r²SCAN shifted to the HSE06 gap run on Cs4BaV6O18 (space group R3c) finished: absorption threshold for vertical transitions at α = 1 μm⁻¹ = 4.65 eV, calculated absorption edge offset above Eg = 0.00 eV, absorption threshold for vertical transitions at α = 10 μm⁻¹ = 4.87 eV, direct absorption coefficient at 589 nm = 0.00 per μm, theoretical maximum power conversion efficiency of a 0.5 μm thick solar cell from direct absorption = 0.0 %
r²SCAN+rVV10 shifted to the HSE06 gap run on C8H10F2N6O3 (space group P-1) finished: absorption threshold for vertical transitions at α = 1 μm⁻¹ = 4.10 eV, calculated absorption edge offset above Eg = 0.14 eV, absorption threshold for vertical transitions at α = 10 μm⁻¹ = 4.23 eV, direct absorption coefficient at 589 nm = 0.00 per μm, theoretical maximum power conversion efficiency of a 0.5 μm thick solar cell from direct absorption = 0.0 %
r²SCAN shifted to the HSE06 gap+SOC run on CsTlZnCl4 (space group P21/m) finished: absorption threshold for vertical transitions at α = 1 μm⁻¹ = 4.50 eV, calculated absorption edge offset above Eg = 0.06 eV, absorption threshold for vertical transitions at α = 10 μm⁻¹ = 4.95 eV, direct absorption coefficient at 589 nm = 0.00 per μm, theoretical maximum power conversion efficiency of a 0.5 μm thick solar cell from direct absorption = 0.0 %
r²SCAN+U+rVV10 shifted to the HSE06 gap run on AgFeBrCl3 (space group P1) finished: absorption threshold for vertical transitions at α = 1 μm⁻¹ = 2.97 eV, calculated absorption edge offset above Eg = 0.16 eV, absorption threshold for vertical transitions at α = 10 μm⁻¹ = 3.00 eV, direct absorption coefficient at 589 nm = 0.00 per μm, theoretical maximum power conversion efficiency of a 0.5 μm thick solar cell from direct absorption = 4.7 %
r²SCAN+rVV10 shifted to the HSE06 gap run on C12H8CaN2O6 (space group P2_1/c) finished: absorption threshold for vertical transitions at α = 1 μm⁻¹ = 3.87 eV, calculated absorption edge offset above Eg = 0.00 eV, absorption threshold for vertical transitions at α = 10 μm⁻¹ = 4.03 eV, direct absorption coefficient at 589 nm = 0.00 per μm, theoretical maximum power conversion efficiency of a 0.5 μm thick solar cell from direct absorption = 0.1 %
r²SCAN+U shifted to the HSE06 gap run on SrCoF4 (space group Ama2) finished: absorption threshold for vertical transitions at α = 1 μm⁻¹ = 6.11 eV, calculated absorption edge offset above Eg = 1.13 eV, absorption threshold for vertical transitions at α = 10 μm⁻¹ = 7.28 eV, direct absorption coefficient at 589 nm = 0.00 per μm, theoretical maximum power conversion efficiency of a 0.5 μm thick solar cell from direct absorption = 0.0 %
r²SCAN shifted to the HSE06 gap run on CaTiTeO6 (space group P-31c) finished: absorption threshold for vertical transitions at α = 1 μm⁻¹ = 4.78 eV, calculated absorption edge offset above Eg = 0.37 eV, absorption threshold for vertical transitions at α = 10 μm⁻¹ = 5.00 eV, direct absorption coefficient at 589 nm = 0.00 per μm, theoretical maximum power conversion efficiency of a 0.5 μm thick solar cell from direct absorption = 0.0 %
r²SCAN shifted to the HSE06 gap run on Rb2Li3GaS4 (space group Ibam) finished: absorption threshold for vertical transitions at α = 1 μm⁻¹ = 4.41 eV, calculated absorption edge offset above Eg = 0.16 eV, absorption threshold for vertical transitions at α = 10 μm⁻¹ = 4.73 eV, direct absorption coefficient at 589 nm = 0.00 per μm, theoretical maximum power conversion efficiency of a 0.5 μm thick solar cell from direct absorption = 0.0 %
r²SCAN shifted to the HSE06 gap run on In2(CN2)3 (space group R-3c) finished: absorption threshold for vertical transitions at α = 1 μm⁻¹ = 3.98 eV, calculated absorption edge offset above Eg = 0.62 eV, absorption threshold for vertical transitions at α = 10 μm⁻¹ = 4.72 eV, direct absorption coefficient at 589 nm = 0.00 per μm, theoretical maximum power conversion efficiency of a 0.5 μm thick solar cell from direct absorption = 0.7 %
r²SCAN shifted to the HSE06 gap+SOC run on Pb4(CO3)Cl6·H2O (space group P2_1/m) finished: absorption threshold for vertical transitions at α = 1 μm⁻¹ = 4.09 eV, calculated absorption edge offset above Eg = 0.11 eV, absorption threshold for vertical transitions at α = 10 μm⁻¹ = 4.40 eV, direct absorption coefficient at 589 nm = 0.00 per μm, theoretical maximum power conversion efficiency of a 0.5 μm thick solar cell from direct absorption = 0.0 %
r²SCAN shifted to the HSE06 gap run on BaTeS2O8 (space group C2/m) finished: absorption threshold for vertical transitions at α = 1 μm⁻¹ = 3.51 eV, calculated absorption edge offset above Eg = 0.05 eV, absorption threshold for vertical transitions at α = 10 μm⁻¹ = 5.42 eV, direct absorption coefficient at 589 nm = 0.00 per μm, theoretical maximum power conversion efficiency of a 0.5 μm thick solar cell from direct absorption = 1.2 %
r²SCAN shifted to the HSE06 gap run on Li3Tb2YS6 (space group C2/m) (remark: 4f levels left out) finished: absorption threshold for vertical transitions at α = 1 μm⁻¹ = 3.84 eV, calculated absorption edge offset above Eg = 1.01 eV, absorption threshold for vertical transitions at α = 10 μm⁻¹ = 3.90 eV, direct absorption coefficient at 589 nm = 0.00 per μm, theoretical maximum power conversion efficiency of a 0.5 μm thick solar cell from direct absorption = 0.2 %
r²SCAN+rVV10 shifted to the HSE06 gap run on CuMgCl3 (space group P21/m) finished: absorption threshold for vertical transitions at α = 1 μm⁻¹ = 4.15 eV, calculated absorption edge offset above Eg = 0.34 eV, absorption threshold for vertical transitions at α = 10 μm⁻¹ = 6.13 eV, direct absorption coefficient at 589 nm = 0.00 per μm, theoretical maximum power conversion efficiency of a 0.5 μm thick solar cell from direct absorption = 0.1 %
r²SCAN shifted to the HSE06 gap run on SrSi6N8 (space group Imm2) finished: absorption threshold for vertical transitions at α = 1 μm⁻¹ = 4.89 eV, calculated absorption edge offset above Eg = 0.44 eV, absorption threshold for vertical transitions at α = 10 μm⁻¹ = 5.61 eV, direct absorption coefficient at 589 nm = 0.00 per μm, theoretical maximum power conversion efficiency of a 0.5 μm thick solar cell from direct absorption = 0.0 %
r²SCAN shifted to the HSE06 gap run on KUO2(NO3)3 (space group C2/c) finished: absorption threshold for vertical transitions at α = 1 μm⁻¹ = 4.79 eV, calculated absorption edge offset above Eg = 0.00 eV, absorption threshold for vertical transitions at α = 10 μm⁻¹ = 5.35 eV, direct absorption coefficient at 589 nm = 0.00 per μm, theoretical maximum power conversion efficiency of a 0.5 μm thick solar cell from direct absorption = 0.0 %
r²SCAN+rVV10 shifted to the HSE06 gap run on C6H16Br4Cu2N2 (space group P2_1/c) finished: absorption threshold for vertical transitions at α = 1 μm⁻¹ = 4.07 eV, calculated absorption edge offset above Eg = 0.06 eV, absorption threshold for vertical transitions at α = 10 μm⁻¹ = 4.48 eV, direct absorption coefficient at 589 nm = 0.00 per μm, theoretical maximum power conversion efficiency of a 0.5 μm thick solar cell from direct absorption = 0.0 %
r²SCAN+rVV10 shifted to the HSE06 gap run on Cs4CdSb2Cl12 (space group R-3m) finished: absorption threshold for vertical transitions at α = 1 μm⁻¹ = 3.49 eV, calculated absorption edge offset above Eg = 0.24 eV, absorption threshold for vertical transitions at α = 10 μm⁻¹ = 3.77 eV, direct absorption coefficient at 589 nm = 0.00 per μm, theoretical maximum power conversion efficiency of a 0.5 μm thick solar cell from direct absorption = 1.4 %
r²SCAN shifted to the HSE06 gap run on YRhNpO6 (space group P-31c) finished: absorption threshold for vertical transitions at α = 1 μm⁻¹ = 2.90 eV, calculated absorption edge offset above Eg = 0.14 eV, absorption threshold for vertical transitions at α = 10 μm⁻¹ = 3.13 eV, direct absorption coefficient at 589 nm = 0.00 per μm, theoretical maximum power conversion efficiency of a 0.5 μm thick solar cell from direct absorption = 5.5 %
r²SCAN+rVV10 shifted to the HSE06 gap run on LiC3O3N3H3Cl (space group R3m) finished: absorption threshold for vertical transitions at α = 1 μm⁻¹ = 6.44 eV, calculated absorption edge offset above Eg = 0.01 eV, absorption threshold for vertical transitions at α = 10 μm⁻¹ = 6.60 eV, direct absorption coefficient at 589 nm = 0.00 per μm, theoretical maximum power conversion efficiency of a 0.5 μm thick solar cell from direct absorption = 0.0 %
r²SCAN shifted to the HSE06 gap+SOC run on RbBi2Br7 (space group P-1) finished: absorption threshold for vertical transitions at α = 1 μm⁻¹ = 2.94 eV, calculated absorption edge offset above Eg = 0.03 eV, absorption threshold for vertical transitions at α = 10 μm⁻¹ = 2.95 eV, direct absorption coefficient at 589 nm = 0.00 per μm, theoretical maximum power conversion efficiency of a 0.5 μm thick solar cell from direct absorption = 5.3 %
r²SCAN shifted to the HSE06 gap run on NaLi2PuCl6 (space group R3) finished: absorption threshold for vertical transitions at α = 1 μm⁻¹ = 6.17 eV, calculated absorption edge offset above Eg = 2.42 eV, absorption threshold for vertical transitions at α = 10 μm⁻¹ = 6.25 eV, direct absorption coefficient at 589 nm = 0.00 per μm, theoretical maximum power conversion efficiency of a 0.5 μm thick solar cell from direct absorption = 0.1 %